First-principles data

## Sr₃MoN₄ [Pbca]
DFT (r2SCAN) results
elastic constant C44: 21.3 GPa
elastic constant C55: 38.6 GPa
elastic constant C66: 27.3 GPa

## La2CuSbS5 [Ima2]
DFT (r2SCAN) results
E_hull: 2 meV atom⁻¹
cohesion energy: 4.77 eV atom⁻¹
mass per unit volume: 5.31 g/cm3
formation energy with SOC: -1.539 eV atom⁻¹